Calculated properties

Ga3PTe3 (Cm, monoclinic)
functional: r²SCAN+SOC
remark: The undoped crystal's own electrons and holes change the coefficient by 10 μV/K or more up to 10¹⁹ per cm³ at 300 K, up to 10²⁰ at 600 K and up to 10²⁰ at 900 K, and the second set's often at heavier doping and lower temperature too. Those values, of which some even have their sign reversed, hang on the gap, and on giving electrons and holes the same relaxation time. r2SCAN usually makes a gap too narrow. HSE06 gives these bands a gap of 0.38 eV
undoped Seebeck coefficient (third, 300 K): -201 μV/K
undoped Seebeck coefficient (third, 600 K): -234 μV/K
undoped Seebeck coefficient (third, 900 K): -224 μV/K

BaSrMgSb2 (Cmc21, orthorhombic)
functional: r²SCAN+SOC
remark: The undoped crystal's own electrons and holes change the coefficient by 10 μV/K or more up to 10¹⁸ per cm³ at 900 K, and the second set's often at heavier doping and lower temperature too. Those values hang on the gap, and on giving electrons and holes the same relaxation time. r2SCAN usually makes a gap too narrow. HSE06 gives these bands a gap of 0.86 eV
undoped Seebeck coefficient (a, 600 K): -459 μV/K
undoped Seebeck coefficient (a, 900 K): -337 μV/K
undoped Seebeck coefficient (b, 900 K): -60 μV/K
undoped Seebeck coefficient (c, 600 K): 319 μV/K
undoped Seebeck coefficient (c, 900 K): 202 μV/K

CaZnGe (P-6m2, hexagonal)
functional: r²SCAN+SOC
remark: The undoped crystal's own electrons and holes change the coefficient by 10 μV/K or more up to 10²¹ per cm³ at 300 K, up to 10²¹ at 600 K and up to 10²¹ at 900 K, and the second set's often at heavier doping and lower temperature too. Those values, of which some even have their sign reversed, hang on the overlap, and on giving electrons and holes the same relaxation time. r2SCAN can close a real gap. HSE06 gives these bands no gap
undoped Seebeck coefficient (300 K): -10 μV/K
undoped Seebeck coefficient (600 K): -7 μV/K
undoped Seebeck coefficient (900 K): 3 μV/K

delafossite copper tantalum nitride
functional: r²SCAN+SOC
remark: The undoped crystal's own electrons and holes change the coefficient by 10 μV/K or more up to 10¹⁸ per cm³ at 600 K and up to 10¹⁹ at 900 K, and the second set's often at heavier doping and lower temperature too. Those values hang on the gap, and on giving electrons and holes the same relaxation time. r2SCAN usually makes a gap too narrow. HSE06 gives these bands a gap of 1.45 eV
undoped Seebeck coefficient (a, 600 K): -47 μV/K
undoped Seebeck coefficient (a, 900 K): -105 μV/K
undoped Seebeck coefficient (c, 600 K): -108 μV/K
undoped Seebeck coefficient (c, 900 K): -74 μV/K

ScTaS4 (P2/m, monoclinic)
functional: r²SCAN+SOC
remark: The undoped crystal's own electrons and holes change the coefficient by 10 μV/K or more up to 10¹⁸ per cm³ at 300 K, up to 10¹⁹ at 600 K and up to 10²⁰ at 900 K, and the second set's often at heavier doping and lower temperature too. Those values, of which some even have their sign reversed, hang on the gap, and on giving electrons and holes the same relaxation time. r2SCAN usually makes a gap too narrow. HSE06 gives these bands a gap of 0.70 eV
undoped Seebeck coefficient (third, 300 K): 249 μV/K
undoped Seebeck coefficient (third, 600 K): 349 μV/K
undoped Seebeck coefficient (third, 900 K): 356 μV/K

Sr3Al2P4 (C2/c)
functional: HSE06+SOC
undoped Seebeck coefficient (900 K): 218 μV/K

tantalum dioxide (I41/a, tetragonal)
functional: r²SCAN+SOC
remark: The undoped crystal's own electrons and holes change the coefficient by 10 μV/K or more up to 10¹⁹ per cm³ at 600 K and up to 10²⁰ at 900 K, and the second set's often at heavier doping and lower temperature too. Those values, of which some even have their sign reversed, hang on the gap, and on giving electrons and holes the same relaxation time. r2SCAN usually makes a gap too narrow. HSE06 gives these bands a gap of 1.32 eV; The holes are so heavy that they may hop rather than move in bands, which the calculation assumes
undoped Seebeck coefficient (a, 600 K): -469 μV/K
undoped Seebeck coefficient (a, 900 K): -305 μV/K
undoped Seebeck coefficient (c, 600 K): -83 μV/K
undoped Seebeck coefficient (c, 900 K): -96 μV/K

wurtzite-stannite Cu2HgSiSe4
functional: r²SCAN+SOC
remark: The undoped crystal's own electrons and holes change the coefficient by 10 μV/K or more up to 10¹⁹ per cm³ at 600 K and up to 10²⁰ at 900 K, and the second set's often at heavier doping and lower temperature too. Those values, of which some even have their sign reversed, hang on the gap, and on giving electrons and holes the same relaxation time. r2SCAN usually makes a gap too narrow. HSE06 gives these bands a gap of 1.01 eV
undoped Seebeck coefficient (c, 300 K): -454 μV/K
undoped Seebeck coefficient (c, 600 K): -229 μV/K
undoped Seebeck coefficient (c, 900 K): -159 μV/K

Ba2LaSnS5 (Cmc21, orthorhombic)
functional: HSE06+SOC
undoped Seebeck coefficient (c, 300 K): 15 μV/K
undoped Seebeck coefficient (c, 600 K): 27 μV/K
undoped Seebeck coefficient (c, 900 K): 28 μV/K

Ba2MgBiSb (Cmc21, orthorhombic)
functional: r²SCAN+SOC
remark: The undoped crystal's own electrons and holes change the coefficient by 10 μV/K or more up to 10¹⁸ per cm³ at 900 K, and the second set's often at heavier doping and lower temperature too. Those values hang on the gap, and on giving electrons and holes the same relaxation time. r2SCAN usually makes a gap too narrow. HSE06 gives these bands a gap of 0.82 eV
undoped Seebeck coefficient (600 K): -105 μV/K
undoped Seebeck coefficient (900 K): -97 μV/K

Bi2MoO6 (Cmce, orthorhombic)
functional: r²SCAN+SOC
remark: The undoped crystal's own electrons and holes change the coefficient by 10 μV/K or more up to 10¹⁹ per cm³ at 600 K and up to 10²⁰ at 900 K, and the second set's often at heavier doping and lower temperature too. Those values, of which some even have their sign reversed, hang on the gap, and on giving electrons and holes the same relaxation time. r2SCAN usually makes a gap too narrow
undoped Seebeck coefficient (c, 300 K): -592 μV/K
undoped Seebeck coefficient (c, 600 K): -318 μV/K
undoped Seebeck coefficient (c, 900 K): -218 μV/K

CoAs2 (P21/c)
functional: r²SCAN+SOC
remark: The undoped crystal's own electrons and holes change the coefficient by 10 μV/K or more up to 10¹⁸ per cm³ at 300 K, up to 10²⁰ at 600 K and up to 10²⁰ at 900 K, and the second set's often at heavier doping and lower temperature too. Those values, of which some even have their sign reversed, hang on the gap, and on giving electrons and holes the same relaxation time. r2SCAN usually makes a gap too narrow. HSE06 gives these bands a gap of 0.28 eV
undoped Seebeck coefficient (best conducting, 300 K): 84 μV/K
undoped Seebeck coefficient (best conducting, 600 K): -32 μV/K
undoped Seebeck coefficient (best conducting, 900 K): -81 μV/K
undoped Seebeck coefficient (second, 300 K): -116 μV/K
undoped Seebeck coefficient (second, 600 K): -70 μV/K
undoped Seebeck coefficient (second, 900 K): -39 μV/K

KLi2As (Pmmn, orthorhombic)
functional: r²SCAN+SOC
undoped Seebeck coefficient (600 K): -342 μV/K
undoped Seebeck coefficient (900 K): -262 μV/K

PtSi3P2 (P1, triclinic)
functional: r²SCAN+SOC
remark: The undoped crystal's own electrons and holes change the coefficient by 10 μV/K or more up to 10¹⁹ per cm³ at 900 K, and the second set's often at heavier doping and lower temperature too. Those values hang on the gap, and on giving electrons and holes the same relaxation time. r2SCAN usually makes a gap too narrow. HSE06 gives these bands a gap of 1.00 eV
undoped Seebeck coefficient (best conducting, 600 K): -420 μV/K
undoped Seebeck coefficient (best conducting, 900 K): -312 μV/K
undoped Seebeck coefficient (second, 600 K): 68 μV/K
undoped Seebeck coefficient (third, 600 K): 162 μV/K
undoped Seebeck coefficient (third, 900 K): -140 μV/K

AgGaSnTe4 (I-4, tetragonal)
functional: HSE06+SOC
undoped Seebeck coefficient (a, 600 K): 148 μV/K
undoped Seebeck coefficient (a, 900 K): 57 μV/K
undoped Seebeck coefficient (c, 600 K): -244 μV/K
undoped Seebeck coefficient (c, 900 K): -131 μV/K

HgSnSe (P3m1)
functional: HSE06+SOC
undoped Seebeck coefficient (a, 300 K): -1 μV/K
undoped Seebeck coefficient (a, 600 K): 2 μV/K
undoped Seebeck coefficient (a, 900 K): 2 μV/K
undoped Seebeck coefficient (c, 300 K): -41 μV/K
undoped Seebeck coefficient (c, 600 K): -72 μV/K
undoped Seebeck coefficient (c, 900 K): -90 μV/K

ZnSnP14 (Pnma, orthorhombic)
functional: r²SCAN+SOC
remark: The undoped crystal's own electrons and holes change the coefficient by 10 μV/K or more up to 10¹⁸ per cm³ at 900 K, and the second set's often at heavier doping and lower temperature too. Those values hang on the gap, and on giving electrons and holes the same relaxation time. r2SCAN usually makes a gap too narrow. In the DFT code and without spin-orbit coupling, HSE06 gives these bands a gap of 1.88 eV
undoped Seebeck coefficient (a, 900 K): -9 μV/K
undoped Seebeck coefficient (b, 900 K): -576 μV/K
undoped Seebeck coefficient (c, 900 K): -164 μV/K

MoSi2-type OsAl2
functional: HSE06+SOC
undoped Seebeck coefficient (a, 600 K): 299 μV/K
undoped Seebeck coefficient (a, 900 K): 217 μV/K
undoped Seebeck coefficient (c, 600 K): 541 μV/K
undoped Seebeck coefficient (c, 900 K): 353 μV/K

Al2GeTe (I-42d, tetragonal)
functional: r²SCAN+SOC
undoped Seebeck coefficient (a, 600 K): -209 μV/K
undoped Seebeck coefficient (a, 900 K): -150 μV/K
undoped Seebeck coefficient (c, 900 K): 4 μV/K

BaCaSi (P4/nmm)
functional: r²SCAN+SOC
remark: The undoped crystal's own electrons and holes change the coefficient by 10 μV/K or more up to 10¹⁸ per cm³ at 300 K, up to 10²⁰ at 600 K and up to 10²⁰ at 900 K, and the second set's often at heavier doping and lower temperature too. Those values, of which some even have their sign reversed, hang on the gap, and on giving electrons and holes the same relaxation time. r2SCAN usually makes a gap too narrow. HSE06 gives these bands a gap of 0.44 eV
undoped Seebeck coefficient (300 K): -275 μV/K
undoped Seebeck coefficient (600 K): -143 μV/K
undoped Seebeck coefficient (900 K): -100 μV/K

BaAg2GeTe3S (P1)
functional: HSE06+SOC
undoped Seebeck coefficient (300 K): -122 μV/K
undoped Seebeck coefficient (600 K): -63 μV/K
undoped Seebeck coefficient (900 K): -47 μV/K

AgTaTeO6 (P-31c, trigonal)
functional: r²SCAN+SOC
remark: The undoped crystal's own electrons and holes change the coefficient by 10 μV/K or more up to 10¹⁹ per cm³ at 900 K, and the second set's often at heavier doping and lower temperature too. Those values, of which some even have their sign reversed, hang on the gap, and on giving electrons and holes the same relaxation time. r2SCAN usually makes a gap too narrow. HSE06 gives these bands a gap of 2.26 eV
undoped Seebeck coefficient (a, 600 K): -803 μV/K
undoped Seebeck coefficient (a, 900 K): -582 μV/K
undoped Seebeck coefficient (c, 600 K): 915 μV/K
undoped Seebeck coefficient (c, 900 K): 709 μV/K

Ta2NiRuSn2 (I-42d, tetragonal)
functional: r²SCAN+SOC
remark: The undoped crystal's own electrons and holes change the coefficient by 10 μV/K or more up to 10¹⁹ per cm³ at 600 K and up to 10²⁰ at 900 K, and the second set's often at heavier doping and lower temperature too. Those values, of which some even have their sign reversed, hang on the gap, and on giving electrons and holes the same relaxation time. HSE06 gives these bands a gap of 0.64 eV
undoped Seebeck coefficient (300 K): 24 μV/K
undoped Seebeck coefficient (600 K): -39 μV/K
undoped Seebeck coefficient (900 K): -85 μV/K

β-Sr2GeN2
functional: HSE06+SOC
undoped Seebeck coefficient (c, 300 K): -1 μV/K

β-silver aluminate
functional: r²SCAN+SOC
remark: The undoped crystal's own electrons and holes change the coefficient by 10 μV/K or more up to 10¹⁸ per cm³ at 900 K, and the second set's often at heavier doping and lower temperature too. Those values hang on the gap, and on giving electrons and holes the same relaxation time. r2SCAN usually makes a gap too narrow. HSE06 gives these bands a gap of 2.35 eV
undoped Seebeck coefficient (900 K): -645 μV/K

Ca4In2N (I41/amd, tetragonal)
functional: r²SCAN+SOC
remark: The undoped crystal's own electrons and holes change the coefficient by 10 μV/K or more up to 10²⁰ per cm³ at 300 K, up to 10²¹ at 600 K and up to 10²¹ at 900 K, and the second set's often at heavier doping and lower temperature too. Those values hang on the overlap, and on giving electrons and holes the same relaxation time. r2SCAN can close a real gap. HSE06 gives these bands no gap
undoped Seebeck coefficient (a, 300 K): 14 μV/K
undoped Seebeck coefficient (a, 600 K): 24 μV/K
undoped Seebeck coefficient (a, 900 K): 31 μV/K
undoped Seebeck coefficient (c, 300 K): -4 μV/K
undoped Seebeck coefficient (c, 600 K): 9 μV/K
undoped Seebeck coefficient (c, 900 K): 22 μV/K

half-Heusler NdPdBi
functional: r²SCAN+SOC
remark: The undoped crystal's own electrons and holes change the coefficient by 10 μV/K or more up to 10¹⁹ per cm³ at 300 K, up to 10¹⁹ at 600 K and up to 10²⁰ at 900 K, and the second set's often at heavier doping and lower temperature too. Those values, of which some even have their sign reversed, hang on the gap, and on giving electrons and holes the same relaxation time. In the DFT code and without spin-orbit coupling, HSE06 gives these bands a gap of 0.35 eV
undoped Seebeck coefficient (300 K): 40 μV/K
undoped Seebeck coefficient (600 K): -4 μV/K
undoped Seebeck coefficient (900 K): -22 μV/K

CuGaSe2 (P3m1)
functional: r²SCAN+SOC
remark: The undoped crystal's own electrons and holes change the coefficient by 10 μV/K or more up to 10²⁰ per cm³ at 300 K, up to 10²¹ at 600 K and up to 10²¹ at 900 K, and the second set's often at heavier doping and lower temperature too. Those values, of which some even have their sign reversed, hang on the overlap, and on giving electrons and holes the same relaxation time. r2SCAN can close a real gap. HSE06 gives these bands no gap
undoped Seebeck coefficient (300 K): -29 μV/K
undoped Seebeck coefficient (600 K): -22 μV/K
undoped Seebeck coefficient (900 K): -29 μV/K

ordered Ge0.3125Si0.6875 (P1, triclinic)
functional: r²SCAN+SOC
remark: The undoped crystal's own electrons and holes change the coefficient by 10 μV/K or more up to 10¹⁹ per cm³ at 900 K, and the second set's often at heavier doping and lower temperature too. Those values hang on the gap, and on giving electrons and holes the same relaxation time. r2SCAN usually makes a gap too narrow. HSE06 gives these bands a gap of 1.03 eV
undoped Seebeck coefficient (600 K): -66 μV/K
undoped Seebeck coefficient (900 K): -6 μV/K

MgHfPd2Bi2 (I-42d, tetragonal)
functional: r²SCAN+SOC
remark: The undoped crystal's own electrons and holes change the coefficient by 10 μV/K or more up to 10¹⁹ per cm³ at 300 K, up to 10²⁰ at 600 K and up to 10²⁰ at 900 K, and the second set's often at heavier doping and lower temperature too. Those values hang on the overlap, and on giving electrons and holes the same relaxation time. HSE06 gives these bands no gap
undoped Seebeck coefficient (a, 300 K): 41 μV/K
undoped Seebeck coefficient (a, 600 K): 29 μV/K
undoped Seebeck coefficient (a, 900 K): 12 μV/K
undoped Seebeck coefficient (c, 300 K): 18 μV/K
undoped Seebeck coefficient (c, 600 K): 32 μV/K
undoped Seebeck coefficient (c, 900 K): 40 μV/K

ordered In0.75Ga0.25P (P-43m, cubic)
functional: HSE06+SOC
undoped Seebeck coefficient (900 K): -519 μV/K

Ag6MgF8 (R-3, rhombohedral)
functional: r²SCAN+SOC
remark: The undoped crystal's own electrons and holes change the coefficient by 10 μV/K or more up to 10¹⁸ per cm³ at 600 K and up to 10²⁰ at 900 K, and the second set's often at heavier doping and lower temperature too. Those values, of which some even have their sign reversed, hang on the gap, and on giving electrons and holes the same relaxation time. r2SCAN usually makes a gap too narrow. HSE06 gives these bands a gap of 2.28 eV; The holes are so heavy that they may hop rather than move in bands, which the calculation assumes
undoped Seebeck coefficient (600 K): -762 μV/K
undoped Seebeck coefficient (900 K): -510 μV/K